compound; functional; single-axis rms displacement u_rms (Ru, 298 K) [Å]; single-axis rms displacement u_rms (Se, 298 K) [Å]
pyrite-type RuSe2; r2SCAN meta-GGA; 0.052; 0.057